Computed values

Compound & Symmetry & System & Method & Remark & Result \\
\hline
Cu2C5NH4SCl & Pc, monoclinic & - & DFT-r2SCAN & - & bulk over shear modulus 2.57; longitudinal sound speed 3.94 km/s; transverse sound speed 2.00 km/s; mean sound speed 2.24 km/s; Debye temperature 288 K; minimum lattice thermal conductivity 0.82 W/(m K) \\
TlBa3I2 & Immm & - & r2SCAN+rVV10 & - & interband ε2 (3 eV) 3.6; interband ε2 (5 eV) 2.9 \\
CaCu4Ga8 & I4/mmm, tetragonal & - & DFT-r2SCAN & - & states at the Fermi level 0.25 per eV per atom \\
layered α-lithium aluminum oxide & - & - & HSE06+D3 & - & net magnetic moment 0.00 μB per atom \\
CaPdF4 & I4/mcm & - & DFT-r2SCAN & - & rms displacement along one axis at 298 K (Ca) 0.086 Å; rms displacement along one axis at 298 K (Pd) 0.078 Å; rms displacement along one axis at 298 K (F) 0.103 Å \\
FeCo3 & I4/mmm, tetragonal & - & DFT-r2SCAN & - & field gradient Vzz (Fe) -0.50 ×10²¹ V/m²; field gradient's asymmetry (Fe) 0.00 \\
CsDyZnSe3 & Cmcm, orthorhombic & (010) face, outermost layer Cs, subsurface 2 Se, from the bulk band edges & DFT-HSE06 & 4f levels left out & surface ionization energy 3.37 eV \\
AuScS2 & C2/c, monoclinic & - & r2SCAN shifted to the HSE06 gap & - & calculated onset above band gap 0.67 eV; onset of direct absorption at 10 per μm 2.63 eV; direct absorption at 589 nm 0.093 per μm; efficiency of an ideal solar cell 0.5 μm thick by direct absorption 10.3 % \\
TaIrPtZn & I-4m2, tetragonal & - & DFT-r2SCAN & - & density of states within about 0.4 eV of the Fermi level 0.299 states/eV per atom \\
diamond (carbon) & - & substitutional Au & r2SCAN with HSE06 band edges & - & transition level above valence band (-1/-2) 4.72 eV; transition level below conduction band (-1/-2) 0.58 eV \\
lithium iron hydroxyphosphate & P-1, triclinic & at a temperature of 600 K & r2SCAN+U & - & lattice thermal conductivity 3.0 W/(m K); isotopically pure lattice thermal conductivity 3.0 W/(m K); lattice thermal conductivity in 100 nm grains 2.6 W/(m K); lattice thermal diffusivity 0.85 mm²/s; isochoric heat capacity 3.55 MJ/(m³ K); heat capacity weighted anharmonic linewidth percent of frequency 7.3 \\
Rb2Ce(BO3)2 & R-3m & - & DFT-r2SCAN & - & hole mass (in the ab plane) 1.6 m_e; hole mass (along c) 48 m_e \\